CuBSeS [I212121, orthorhombic] | DFT-r2SCAN | Frohlich coupling strength for holes: 0.226 | h⁺ polaron binding energy: 13 meV | effective longitudinal optical phonon frequency: 56 meV